Simulation summary

We ran mBJ on lithium zinc thiophosphate in I-4, no. 82 and found that its calculated smallest direct gap is 3.976 eV.